Simulation summary

Task: estimate the PET-OMAD-S (machine-learned potential) result for InGaN2 (space group Pna21).
Answer: cell volume V 212.8 Å³ and number of formula units Z 4

Task: estimate the DFT-PBEsol result for Cu2Al2S2TeSe (space group Pm).
Answer: conventional cell volume 334.4 Å³, number of atoms in the cell 16 and volume per atom 20.90 Å³

Task: estimate the DFT-r2SCAN result for BaSnS2 (space group P21/m).
Answer: cell volume V 236.5 Å³ and number of formula units Z 2

Q: What does DFT-r2SCAN give for CoZn2Ga2 (space group Pn-3m)?
A: The conventional cell volume is 161.9 Å³ and the number of atoms in the cell is 10.

Q: What does DFT-r2SCAN give for In4GaAs5 (space group I4/m)?
A: The unit cell volume is 444.1 Å³ and the number of formula units Z is 2.

Task: estimate the optB86b-vdW result for A15 V3Si (space group Pm-3n).
Answer: volume of the conventional unit cell 102.2 Å³ and number of atoms in the cell 8

Q: What does DFT-r2SCAN give for Ca2SnO4 (space group Pbam)?
A: The volume of the conventional unit cell is 182.3 Å³ and the number of formula units Z is 2.

Task: estimate the DFT-PBE result for GdCuSi (space group P63/mmc).
Answer: unit-cell volume 115.3 Å³ and number of atoms in the cell 6

Task: estimate the DFT-HSE06 result for CdZnSnSe4 (space group I-4).
Answer: unit cell volume (Z = 2) 388.2 Å³

Q: What does rev-vdW-DF2 give for BiS2 (space group C2/m)?
A: The unit-cell volume is 573.8 Å³ and the number of atoms in the cell is 24.

Task: estimate the DFT (LDA) result for AlAsO4 (space group Cmmm).
Answer: unit cell volume 107.1 Å³ and number of atoms in the cell 12

Task: estimate the DFT-r2SCAN result for AlTaN2 (space group P63/mmc).
Answer: volume of the conventional unit cell 227.8 Å³, number of atoms in the cell 24 and volume per atom 9.490 Å³

Q: What does r²SCAN+rVV10 give for TlZnInI4 (space group P21/m)?
A: The volume of the conventional unit cell (14 atoms) is 534.9 Å³.

Task: estimate the optB88-vdW result for Zr2Pt6B (space group Fm-3m).
Answer: unit cell volume 576.6 Å³ and number of formula units Z 4

Task: estimate the DFT-r2SCAN result for Sr2Hg (space group I4/mmm).
Answer: unit cell volume 703.8 Å³, number of formula units Z 6 and volume per atom 39.10 Å³

Task: estimate the DFT-HSE06 result for Sn6SiO8 (space group F-43m).
Answer: conventional cell volume (Z = 4) 1117 Å³